Simulation summary

Fe₃Co(110) surface [Cmcm, No. 63], terminated by 2 Fe over FeCo by r²SCAN → outward relaxation of surface Fe atoms relative to the slab center -0.07 Å
Sr₃Al₂Si₂ [Immm, No. 71] by r²SCAN → temperature coefficient of resistivity at 300 K 0.37 % per K, electrical resistivity at 77 K 7.9 μΩ cm, electrical resistivity ρ at 300 K of a 8 nm wire oriented along the most favourable of the three axes 49 μΩ cm, current-weighted MFP at 300 K 8.5 nm, Drude relaxation time at 300 K 16 fs, electronic contribution to the thermal conductivity at 300 K (Wiedemann–Franz law) 13 W/mK
Hf₃AuC [Cmcm, No. 63] by r²SCAN → theoretical energy gap 0.00 eV
GaSi₄As [P2₁2₁2₁, No. 19] by r²SCANh → theoretical direct gap E_g^dir 2.16 eV, theoretical E_g^SOC 1.83 eV, density ρ 3.30 g/cc, E_hull (compound itself excluded from the hull) 95 meV atom⁻¹
ZnTiSb₂O₆ [Pm, No. 6] by r²SCAN → electron DOS effective mass 5.2 m_e, N_c at 300 K 3e+20 cm^-3, splitting between the lowest and second-lowest conduction bands 0.34 eV, effective mass of holes 2.7 m_e, valence-band density-of-states effective mass 5.8 m_e, effective density of states in the valence band at 300 K 3.5e+20 cm^-3
LaNiIn₄ [Pmma, No. 51] by r²SCAN → average Bader charge of La 1.33 e, average Bader charge of Ni -0.58 e, average Bader charge of In -0.19 e
NaMo₂(PO₄)₃ [C2, No. 5] by r²SCAN+U → centroid of the Na-projected phonon DOS 155 cm-1, centroid of the Mo-projected phonon DOS 254 cm-1, centroid of the P-projected phonon DOS 647 cm-1, centroid of the O-projected phonon DOS 500 cm-1
CaMnOSe [Pca21] by r²SCAN → unsigned quadrupole coupling constant (QCC) of Mn 59.2 MHz, highest-frequency Mn NQR line 17.5 MHz, EFG tensor eigenvalue V_zz for O -2.45 ×10²¹ V/m², oxygen electric field gradient (EFG) asymmetry parameter 0.54, unsigned quadrupole coupling constant (QCC) of O 1.52 MHz, highest-frequency O NQR line 0.433 MHz
Zr₃RuO [Cmcm, No. 63] by r²SCAN → bulk elastic modulus 167 GPa
TaTiSn₂C₄ [P3m1, No. 156] by PET-OMat-S (machine-learned potential) → average volume per atom 15.2 Å³ per atom
Y₂Rh₂Ir₃B₄ [Fmmm, No. 69] by r²SCAN → L* 77, CIELAB a* (+ red, − green) 0.00, b* value 4, C* 4
BaZrN₂ [I4̄2d, No. 122] by PBEsol → E_form -1.32 eV/atom
NiSeO3·2H2O [P21/c] by r²SCAN+U → largest magnetic moment from the spin density integrated over an atomic sphere 1.71 μB, ΔE (lowest non-altermagnetic order minus lowest altermagnetic order) -0.8 meV per magnetic atom
Tl₃CoCl₅ [I4/mcm, No. 140] by r²SCAN+U+rVV10 shifted to the HSE06 gap → photon energy at which the direct absorption coefficient reaches 1 μm⁻¹ 3.67 eV, theoretical optical absorption onset relative to E_g 0.11 eV, photon energy at which the direct absorption coefficient reaches 10 μm⁻¹ 5.01 eV, linear absorption coefficient (direct transitions, 589 nm) 0.00 per μm, ideal solar cell efficiency η (thickness L = 0.5 μm, direct absorption) 0.6 %
amorphous Ge40Zn37B23 oxide by r²SCAN+rVV10 (remark: a learned potential made the glass) → density ρ 4.269 g/cc, Young's modulus E 70.515 GPa, average cation coordination number 4.075, average distance between bonded atoms 1.791 Å, formation energy relative to the pure elements -1.862 eV/atom
Sr2Pd5Ga4 [Fmmm] by r²SCAN → Drude plasma energy ħΩ_p 3.35 eV, square root of the mean-square Fermi velocity 4.55 ×10⁵ m/s, ρ_0 × λ 21.9 ×10⁻¹⁶ Ω m², minimum unscreened plasma frequency 2.65 eV, maximum plasma frequency 4.32 eV, resistivity × MFP along the best axis 14.5 ×10⁻¹⁶ Ω m²